{"compound": "V6Ti2SiGe3", "space_group": "No. 5", "method": "MACE-MPA-0 (machine-learned potential)", "unit cell volume [Å³]": 346.4, "number of atoms in the cell": 24}
{"compound": "LiBSe2", "space_group": "I-42d", "method": "GGA-PBEsol", "unit cell volume (16 atoms) [Å³]": 278.4}
{"compound": "trizinc diantimonide", "space_group": "No. 137", "method": "PET-OMat-S (machine-learned potential)", "unit cell volume (Z = 8) [Å³]": 1034}
{"compound": "SnNiF4", "space_group": "No. 2", "method": "r2SCAN+U", "unit cell volume [Å³]": 160.7, "number of formula units Z": 2}
{"compound": "Ba2ZnGa", "space_group": "P21/m", "method": "revTPSS", "unit cell volume [Å³]": 266.9, "number of atoms in the cell": 8}
{"compound": "FeCoB2", "space_group": "Amm2", "method": "GGA-PBEsol", "unit cell volume (8 atoms) [Å³]": 61.03}
{"compound": "NbCl5", "space_group": "P63/mmc", "method": "HSE06+D3", "remark": "doubtful: two programs disagree under rev-vdW-DF2", "unit cell volume [Å³]": 390.3, "number of atoms in the cell": 12}
{"compound": "Ca2AlVO5", "space_group": "Cm", "method": "r2SCAN+U", "unit cell volume [Å³]": 430.9, "number of formula units Z": 4}
{"compound": "ZnMgO2", "space_group": "No. 156", "method": "rigid-ion Morse (force field)", "unit cell volume [Å³]": 47.38, "number of atoms in the cell": 4, "volume per atom [Å³]": 11.85}
{"compound": "magnesium hexafluorostannate", "space_group": "No. 225", "method": "r2SCAN+rVV10", "unit cell volume (32 atoms) [Å³]": 484.8}
{"compound": "Tl4Y10C3", "space_group": "No. 139", "method": "r²SCAN", "unit cell volume [Å³]": 841.2, "number of atoms in the cell": 34}
{"compound": "HgSe", "space_group": "C2/c", "method": "r2SCAN+D4", "unit cell volume (24 atoms) [Å³]": 662.6}
{"compound": "BiRb2Te2", "space_group": "No. 36", "method": "r2SCAN+rVV10", "unit cell volume (20 atoms) [Å³]": 847.6, "volume per atom [Å³]": 42.38}
{"compound": "langbeinite K2Ni2S3O12", "method": "r2SCAN+U", "unit cell volume (Z = 4) [Å³]": 956.8, "volume per atom [Å³]": 12.59}
{"compound": "Mg6SSe5", "space_group": "No. 8", "method": "GGA-PBE", "unit cell volume [Å³]": 628.9, "number of atoms in the cell": 24}
{"compound": "CuNi2Mn", "space_group": "No. 123", "method": "r²SCAN", "unit cell volume [Å³]": 46.20, "number of formula units Z": 1}
{"compound": "tungsten phosphide", "space_group": "No. 187", "method": "GGA-PBEsol", "unit cell volume (Z = 1) [Å³]": 28.74}
{"compound": "Li2CaMo6Se8", "space_group": "P-1", "method": "r²SCAN", "unit cell volume [Å³]": 337.6, "number of atoms in the cell": 17, "volume per atom [Å³]": 19.86}
{"compound": "Nb2Ta3Co2Ba7O21", "space_group": "No. 166", "method": "r²SCAN", "unit cell volume (hexagonal axes, 105 atoms) [Å³]": 1445}
{"compound": "potassium dimolybdate", "space_group": "No. 2", "method": "r²SCAN", "unit cell volume [Å³]": 351.8, "number of formula units Z": 2, "volume per atom [Å³]": 15.99}
{"compound": "iron tetraboride", "space_group": "No. 58", "method": "SevenNet-0 (machine-learned potential)", "unit cell volume (Z = 2) [Å³]": 71.73, "volume per atom [Å³]": 7.173}
{"compound": "NiNbTe5", "space_group": "Cmcm", "method": "r2SCAN+rVV10", "unit cell volume (28 atoms) [Å³]": 745.4}
{"compound": "KTaSBr4", "space_group": "C2", "method": "HSE06+D3", "unit cell volume (Z = 2) [Å³]": 402.9, "volume per atom [Å³]": 28.78}
{"compound": "Rb2CdO2", "space_group": "P2/c", "method": "r²SCAN", "unit cell volume [Å³]": 899.6, "number of formula units Z": 8}